Computed values

Sr2RuPbO6 [C2/m] by PBE -> volume of the unit cell (20 atoms) 274.5 Å³
Zn3Se2Te [P3m1] by OFR2 -> unit cell volume 144.6 Å³, number of formula units Z 1
Li2MgTa2O7 [P-1] by r2SCAN -> unit cell volume 140.5 Å³, number of atoms in the cell 12, volume per atom 11.71 Å³
TiV5Sb2 [P-4m2] by MACE-MPA-0 (machine-learned potential) -> cell volume 124.4 Å³, number of atoms in the cell 8
CeCuIn [P-62m] by r2SCAN -> unit cell volume 203.8 Å³, number of atoms in the cell 9
Cs2RbAgF6 [Fm-3m] by PBEsol -> unit cell volume 815.9 Å³, number of atoms in the cell 40
Mg2CdSc6Zn3 [Cmmm] by PBEsol -> conventional cell volume (24 atoms) 479.3 Å³
BaGaAl [P-6m2] by r2SCAN+D3(BJ)-ATM -> cell volume 88.83 Å³, number of formula units Z 1, volume per atom 29.61 Å³